Calculations on tetragonal CaAu4Al8Si [P4mm, no. 99] with r2SCAN yield a formation energy relative to the convex hull of 13 meV per atom, a cohesive energy Ec of 4.03 eV atom⁻¹, a total density of states (TDOS) at EF of 0.27 per eV per atom, a γ_bare of 9.0 mJ/(mol K²), a crystal density of 6.86 g/cm^3 and a DFT+SOC formation energy of -0.560 eV atom⁻¹.
When Si (Fd-3m) is measured, the Grüneisen parameter is 0.45 (298 K), the heat capacity is 19.9 J/(mol K) (300 K, crystalline) and the standard entropy is 18.7 J/(mol K) (298.2 K, heat capacity integration). When Si (diamond cubic, Fd-3m) is measured, the linear thermal expansion coefficient is 2.6 10⁻⁶/K (300 K). Calculations on hexagonal diamond silicon (Si) with r2SCAN yield a direction-averaged CLTE at 300 K of 2.571 ×10⁻⁶ K⁻¹, a Gruneisen gamma at 300 K of 0.461, an isobaric heat capacity Cp at T = 300 K of 19.78 J/(mol K) and a standard entropy at 298.15 K of 18.74 J/(mol K).
With PBEsol+DMFT, we obtain for cubic Cr3Si (trichromium silicide) [Fm-3m, no. 225] a Sommerfeld constant of 16.460 mJ/(mol K²).
With r2SCAN, we obtain for rhombohedral Sc2Zn15In2 [R-3m, no. 166] a formation energy relative to the convex hull of 38 meV per atom, a cohesive energy Ec of 2.01 eV atom⁻¹, a total density of states (TDOS) at EF of 0.23 per eV per atom, a γ_bare of 10.3 mJ/(mol K²) and a crystal density of 7.15 g/cm^3.